Q: What does r²SCAN+rVV10 give for Mg3ZnPo4 [P-43m]?
A: The volume is 35.0 Å³ per atom.